Calculations on Na4Al3Si3O12Br [P-43n] with DFT (r2SCAN) yield a unit cell volume of 710.7 Å³ and a number of atoms in the cell of 46.